Computed values

| compound | space group | theory | result | expt. |
|---|---|---|---|---|
| Rh6Nb2B | P4/mmm | r²SCAN | calculated density 10.88 g/cc; decomposition energy (negative if stable) 46 meV per atom; cohesive energy 6.27 eV atom⁻¹; density of states at the Fermi energy 0.53 per eV per atom | - |
| CrMnK3O8 | R3m | r²SCAN | calculated density 2.89 g/cc; cohesive energy 4.34 eV atom⁻¹ | - |
| Ni2MnGa | I4/mmm | r²SCAN | calculated density 8.38 g/cc; decomposition energy (negative if stable) -39 meV per atom; cohesive energy 4.23 eV atom⁻¹; density of states at the Fermi energy 0.35 per eV per atom | Ni2MnGa (L21, Fm-3m): density = 8.09 g/cm³ (powder, X-ray density from cell 5.835 A, X-ray diffraction) |
| MnSbO4 | Cmmm | r²SCAN+rVV10 | calculated density 5.95 g/cc; decomposition energy (negative if stable) -14 meV per atom; cohesive energy 4.79 eV atom⁻¹ | - |
| ScCuSi | P4/nmm | r²SCAN | calculated density 4.75 g/cc; decomposition energy (negative if stable) 36 meV per atom; cohesive energy 4.86 eV atom⁻¹; density of states at the Fermi energy 0.32 per eV per atom | ScCuSi (TiNiSi type, Pnma): density = 4.81 g/cm³ (X-ray density, X-ray diffraction) |
| CaGeSi3 | R3m | r²SCAN | calculated density 3.03 g/cc; density of states at the Fermi energy 0.05 per eV per atom | - |
| ordered VGa0.5Al2.5 | P4/mmm | r²SCAN | calculated density 4.41 g/cc; decomposition energy (negative if stable) -4 meV per atom; cohesive energy 4.09 eV atom⁻¹; density of states at the Fermi energy 0.15 per eV per atom | - |
| Ta2SrCl12 | P4/nbm | r²SCAN+rVV10 | calculated density 3.46 g/cc; decomposition energy (negative if stable) 26 meV per atom; cohesive energy 4.18 eV atom⁻¹ | - |
| CuKF4 | Cmc2_1 | r²SCAN | calculated density 3.56 g/cc; cohesive energy 3.56 eV atom⁻¹ | - |
| Ni2ScSi2 | I4/mmm | r²SCAN | calculated density 5.29 g/cc; decomposition energy (negative if stable) -36 meV per atom; cohesive energy 5.33 eV atom⁻¹; density of states at the Fermi energy 0.68 per eV per atom | - |
| Co7Se8 | P-3m1 | r²SCAN | calculated density 7.18 g/cc; decomposition energy (negative if stable) 81 meV per atom; cohesive energy 3.79 eV atom⁻¹; density of states at the Fermi energy 0.43 per eV per atom | - |
| InLaH | P4/mmm | r²SCAN | calculated density 6.90 g/cc; cohesive energy 3.34 eV atom⁻¹; density of states at the Fermi energy 0.468 per eV per atom | - |
| Fe6NbGe6 | P6/mmm | PBE | calculated density 8.10 g/cc; decomposition energy (negative if stable) 3 meV per atom; cohesive energy 4.71 eV atom⁻¹; density of states at the Fermi energy 0.67 per eV per atom | - |
| ThSbTe | Immm | r²SCAN+D4 | calculated density 8.14 g/cc; decomposition energy (negative if stable) 52 meV per atom | - |
| Tl4HgMg4Li | P6_3/mmc | r²SCAN | calculated density 7.90 g/cc; decomposition energy (negative if stable) 40 meV per atom; cohesive energy 1.82 eV atom⁻¹; density of states at the Fermi energy 0.34 per eV per atom | - |
| YBrCl6 | C2/c | r²SCAN+rVV10 | calculated density 2.64 g/cc; decomposition energy (negative if stable) 79 meV per atom; cohesive energy 3.07 eV atom⁻¹ | - |
| IrNbSi | Pnma | r²SCAN | calculated density 11.72 g/cc; decomposition energy (negative if stable) -209 meV per atom; cohesive energy 7.01 eV atom⁻¹; density of states at the Fermi energy 0.19 per eV per atom | - |
| SrGaH5 | Pnma | r²SCAN+rVV10 | calculated density 3.13 g/cc; decomposition energy (negative if stable) 27 meV per atom; cohesive energy 2.69 eV atom⁻¹ | - |
| Y3Li3Sb4 | I-43d | r²SCAN | calculated density 5.56 g/cc; decomposition energy (negative if stable) 290 meV per atom; cohesive energy 3.58 eV atom⁻¹ | - |
| IrOsTa2Si2 | Pmc2_1 | PBE | calculated density 14.79 g/cc; decomposition energy (negative if stable) 5 meV per atom; cohesive energy 7.53 eV atom⁻¹; density of states at the Fermi energy 0.61 per eV per atom | - |
| CoNiAl2 | P4/mmm | r²SCAN | calculated density 6.14 g/cc; decomposition energy (negative if stable) -3 meV per atom; cohesive energy 4.75 eV atom⁻¹; density of states at the Fermi energy 0.33 per eV per atom | - |
| Ni2Mo3VB4 | Amm2 | r²SCAN | calculated density 8.27 g/cc; decomposition energy (negative if stable) 62 meV per atom; cohesive energy 6.06 eV atom⁻¹; density of states at the Fermi energy 0.34 per eV per atom | - |
| W2Nb | P-3m1 | PBEsol | calculated density 15.76 g/cc; average nearest-neighbour interatomic distance 2.756 Å; a 4.508 Å; unit-cell parameter c 2.757 Å; average distance from the Nb site to its 8 nearest neighbors 2.762 Å | - |
| TiFePt2 | P4/mmm | r²SCAN | calculated density 14.28 g/cc; cohesive energy 5.94 eV atom⁻¹; density of states at the Fermi energy 0.37 per eV per atom | - |